DFT results

Co2CrGe in P4/mmm | r2SCAN + SOC | spin magnetisation: 1.01 T
NbNi12Ga3 in P4/mmm | r2SCAN + SOC | spin magnetisation: 0.12 T
FeCo6 in R-3m | r2SCAN + SOC | spin magnetisation: 2.15 T
Ni9AlGe2 in P4/mmm | r2SCAN + SOC | spin magnetisation: 0.13 T
Hf3VZn8 in R3m | r2SCAN + SOC | spin magnetisation: 0.08 T
YCr2Al20 in Fd-3m | r2SCAN + SOC | spin magnetisation: 0.10 T
GdGeSbO6 in P312 | r2SCAN + SOC | spin magnetisation: 0.73 T
TaFe2 in P63/mmc | r2SCAN + SOC | spin magnetisation: 1.24 T
V4O3F5 in Cm | r2SCAN + SOC | spin magnetisation: 0.77 T
VFe3Pt12 in P4/mmm | r2SCAN + SOC | spin magnetisation: 0.30 T
Y3Co13B2 in P6/mmm | r2SCAN + SOC | spin magnetisation: 0.88 T
YCo4Sn4Ge2 in I-42m | r2SCAN + SOC | spin magnetisation: 0.08 T
HfVSe4 in C2/m | r2SCAN + SOC | spin magnetisation: 0.09 T
Ni5Zn2 in Cccm | r2SCAN + SOC | spin magnetisation: 0.26 T
Fe2Ni5Al in I4/mmm | r2SCAN + SOC | spin magnetisation: 1.03 T
Ti4Co3Ir in R-3m | r2SCAN + SOC | spin magnetisation: 0.37 T
Mn3Ni9Ga3Al in Pm-3m | r2SCAN + SOC | spin magnetisation: 0.95 T
CaMn4S8 in R-3m | r2SCAN + SOC | spin magnetisation: 0.19 T
Fe5ZnGa2 in I4/mmm | r2SCAN + SOC | spin magnetisation: 1.46 T
LaMn2Si2B in P4/mmm | r2SCAN + SOC | spin magnetisation: 0.66 T
TaMnIrPt in Pmmm | r2SCAN + SOC | spin magnetisation: 0.56 T
LuNi5 in P6/mmm | r2SCAN + SOC | spin magnetisation: 0.28 T
CaMn6Ge6 in P6/mmm | r2SCAN + SOC | spin magnetisation: 0.84 T
NiPdPtAu in P4mm | r2SCAN + SOC | spin magnetisation: 0.32 T